First-principles data

formula & symmetry & theory & remark & result \\
\hline
Mo3Zn2N & P4132 & r²SCAN & - & total magnetic moment 0.00 μB/formula unit \\
HfTiVN₃ & Imm2 & PBE & another spin order may be lower & magnetic moment 1.04 μB/formula unit \\
NaEuBO3 & P63/m & r²SCAN & - & total magnetic moment 7.00 μB/formula unit \\
D019 ZrNi₃ & - & BEEF-vdW & - & total magnetic moment 0.00 μB per formula unit \\
Lu₂Y₂C₃ & I2₁3 & r²SCAN & - & net magnetisation 0.00 μB per formula unit \\
Heusler Pd₂HfGa & - & r2SCAN-L & - & net magnetic moment 0.00 μB/formula unit \\
Ba2YbTaO6 & Fm-3m & revPBE & in its own antiferromagnetic order & magnetic moment 0.00 μB per formula unit \\
Co₄IrNiAl₆ & P4mm & r²SCAN & doubtful; another spin order may be lower & net moment 1.14 μB/formula unit \\
GdPt₂In & P6₃/mmc & r²SCAN & - & magnetic moment 7.28 μB/formula unit \\
NiPd5 & R32 & r²SCAN & - & magnetic moment 2.73 μB per formula unit \\
Sc₄Sb₃Se & Cmmm & r2SCAN+rVV10 & - & magnetic moment per formula unit 0.00 μB \\
Ba2RuN3 & Cmce & r²SCAN & - & net moment per formula unit 0.75 μB \\